Simulation summary

| Compound | Symmetry | Functional | Result |
|---|---|---|---|
| WPtS4 | P-6m2 | GFN1-xTB (tight binding) | unit cell volume (6 atoms) 100.1 Å³ |
| MgEuNdP3 | Pnma | PBE+U | volume of the conventional unit cell 566.2 Å³; number of formula units Z 4 |